Crystal, Space group, System, Functional, Result
CaAu2Al3, C2/m, -, r2SCAN meta-GGA, elastic modulus c11 158 GPa; elastic modulus c12 68.3 GPa; elastic modulus c13 65.2 GPa; elastic modulus c22 149 GPa; elastic modulus c23 67.8 GPa; elastic modulus c33 127 GPa
Rb4LiNp3O12, I4/mmm, -, r2SCAN+U, ΔE_hull 13 meV atom⁻¹; ρ_calc 6.50 g/cm³
Ra2CrF6, Cmce, -, r2SCAN+U, saturation magnetisation μ_0M_s 0.31 T
CsCaP, P4/nmm, "neutral P interstitial (P_{i}), 48-atom supercell, referenced to the pure elements", r2SCAN meta-GGA, formation energy E_f 0.60 eV
RuP3O9, P21/c, -, r2SCAN meta-GGA, shear modulus G 33.6 GPa; Young's modulus E 82.2 GPa; ν 0.22; ρ_calc 2.86 g/cm³; B 47.4 GPa; universal anisotropy 0.63
V5Ni, Cmmm, -, r2SCAN meta-GGA, logarithmic volume derivative of the magnetic moment 4.80; B 190 GPa
LiBa2GaS4, P21/m, -, r2SCAN+rVV10, √⟨u²⟩ per Cartesian component for Li at 298 K 0.133 Å; √⟨u²⟩ per Cartesian component for Ba at 298 K 0.114 Å; √⟨u²⟩ per Cartesian component for Ga at 298 K 0.095 Å; √⟨u²⟩ per Cartesian component for S at 298 K 0.119 Å
Ni3Pt4Ga, I4/mmm, (116) surface, DFT-LDA, surface energy per unit area 2.23 J/m2